Calculations on rhombohedral AlNi in R-3m with DFT (r2SCAN) yield a volume of the unit cell (hexagonal axes) of 73.13 Å³ and a number of atoms in the cell of 6.

Calculations on rhombohedral H3InO3 in R-3 with revTPSS yield a volume of the unit cell (hexagonal axes) of 777.8 Å³, a number of atoms in the cell of 84 and a volume per atom of 9.260 Å³.

With MACE-MPA-0+D3(BJ) (machine-learned potential), we obtain for W2Mo2S7Se in P3m1 a volume of the unit cell of 217.4 Å³ and a number of formula units Z of 1.

Calculations on monoclinic F4SbTl in C2 with SevenNet-l3i5 (machine-learned potential) (remark: doubtful: it relaxed to a cell whose proportions differ from the given one's by over 8%) yield a volume of the unit cell of 264.0 Å³ and a number of formula units Z of 2.